Simulation summary

Formula; Symmetry; Theory; Result
Ga₂MnBa₄S₆F₄; Cmce, no. 64; r²SCAN shifted to the HSE06 gap; "long-wavelength index of refraction 2.03; high-frequency dielectric constant ε∞ 4.12; n(589 nm) 2.09; long-wavelength refractive-index anisotropy 0.040; optical anisotropy Δn (589 nm) 0.051; Abbe's number 26"
Rb₂SrTe₂O₆; R3̄m, no. 166; r²SCAN shifted to the HSE06 gap; "long-wavelength index of refraction 1.77; high-frequency dielectric constant ε∞ 3.14; n(589 nm) 1.81; long-wavelength refractive-index anisotropy 0.140; optical anisotropy Δn (589 nm) 0.157; Abbe's number 29"
Rb₄KCuSb₂ (rubidium potassium copper antimonide); R3̄m, no. 166; r²SCAN+rVV10 shifted to the HSE06 gap; "long-wavelength index of refraction 2.51; high-frequency dielectric constant ε∞ 6.30; n(589 nm) 3.40; long-wavelength refractive-index anisotropy 0.370; optical anisotropy Δn (589 nm) 1.071; direct absorption onset at α = 1 μm⁻¹ 2.04 eV"
Bi₂FeHfO₆ (bismuth iron hafnium oxide); P2₁/c, no. 14; r²SCAN+U shifted to the HSE06 gap; "long-wavelength index of refraction 2.40; high-frequency dielectric constant ε∞ 5.77; n(589 nm) 2.51; long-wavelength refractive-index anisotropy 0.061; optical anisotropy Δn (589 nm) 0.066; Abbe's number 18"
Ra₂PbF₆ (radium lead fluoride); Immm, no. 71; r²SCAN shifted to the HSE06 gap; "long-wavelength index of refraction 1.62; high-frequency dielectric constant ε∞ 2.61; n(589 nm) 1.63; long-wavelength refractive-index anisotropy 0.001; optical anisotropy Δn (589 nm) 0.001; Abbe's number 56"
Ni₅NbP₆O₂₄; R3, no. 146; r²SCAN+U shifted to the HSE06 gap; "long-wavelength index of refraction 2.37; high-frequency dielectric constant ε∞ 5.63; n(589 nm) 1.48; long-wavelength refractive-index anisotropy 0.309; optical anisotropy Δn (589 nm) 0.031; direct absorption onset at α = 1 μm⁻¹ 1.15 eV"
Na₈As₂Po; Immm, no. 71; r²SCAN+rVV10 shifted to the HSE06 gap; "long-wavelength index of refraction 2.69; high-frequency dielectric constant ε∞ 7.23; n(589 nm) 3.01; long-wavelength refractive-index anisotropy 0.104; optical anisotropy Δn (589 nm) 0.115; direct absorption onset at α = 1 μm⁻¹ 0.94 eV"
RbCu₂HfCl₈ (rubidium copper hafnium chloride); P1̄, no. 2; r²SCAN+rVV10 shifted to the HSE06 gap; "long-wavelength index of refraction 2.06; high-frequency dielectric constant ε∞ 4.24; n(589 nm) 1.77; long-wavelength refractive-index anisotropy 0.473; optical anisotropy Δn (589 nm) 0.201; direct absorption onset at α = 1 μm⁻¹ 1.09 eV"
C₅H₁₅B₁₀IO₂; P1̄, no. 2; r²SCAN+rVV10 shifted to the HSE06 gap; "long-wavelength index of refraction 1.76; high-frequency dielectric constant ε∞ 3.09; n(589 nm) 1.78; long-wavelength refractive-index anisotropy 0.066; optical anisotropy Δn (589 nm) 0.073; Abbe's number 41"
KPdHCl6; P-1; r²SCAN+rVV10 shifted to the HSE06 gap; "long-wavelength index of refraction 2.25; high-frequency dielectric constant ε∞ 5.06; n(589 nm) 2.69; long-wavelength refractive-index anisotropy 0.275; optical anisotropy Δn (589 nm) 0.514; direct absorption onset at α = 1 μm⁻¹ 2.26 eV"
FrP2IO8; C2/m; r²SCAN shifted to the HSE06 gap with spin–orbit coupling; "long-wavelength index of refraction 1.90; high-frequency dielectric constant ε∞ 3.59; n(589 nm) 1.97; long-wavelength refractive-index anisotropy 0.090; optical anisotropy Δn (589 nm) 0.114; Abbe's number 14"
NaCoS2; P-3m1; r²SCAN shifted to the HSE06 gap; "long-wavelength index of refraction 2.84; high-frequency dielectric constant ε∞ 8.09; n(589 nm) 3.27; long-wavelength refractive-index anisotropy 0.496; optical anisotropy Δn (589 nm) 0.694; direct absorption onset at α = 1 μm⁻¹ 2.60 eV"
UVCl₆ (uranium vanadium chloride); C2/m, no. 12; r²SCAN+U+rVV10 shifted to the HSE06 gap; "long-wavelength index of refraction 1.93; high-frequency dielectric constant ε∞ 3.74; n(589 nm) 2.09; long-wavelength refractive-index anisotropy 0.237; optical anisotropy Δn (589 nm) 0.522; direct absorption onset at α = 1 μm⁻¹ 2.33 eV"
TiCrFeAl; F-43m; r²SCAN shifted to the HSE06 gap; "long-wavelength index of refraction 4.33; high-frequency dielectric constant ε∞ 18.8; n(589 nm) 5.95; direct absorption onset at α = 1 μm⁻¹ 2.02 eV; calculated excess of the optical onset over the energy gap 0.68 eV; direct absorption onset at α = 10 μm⁻¹ 2.15 eV"
Na₂LiCuO₂ (sodium lithium copper oxide); P4₂/mnm, no. 136; r²SCAN shifted to the HSE06 gap; "long-wavelength index of refraction 1.78; high-frequency dielectric constant ε∞ 3.18; n(589 nm) 1.84; long-wavelength refractive-index anisotropy 0.001; optical anisotropy Δn (589 nm) 0.004; Abbe's number 20"
AgSbP₂O₈; P3̄, no. 147; r²SCAN shifted to the HSE06 gap; "long-wavelength index of refraction 1.73; high-frequency dielectric constant ε∞ 3.00; n(589 nm) 1.75; long-wavelength refractive-index anisotropy 0.058; optical anisotropy Δn (589 nm) 0.064; Abbe's number 49"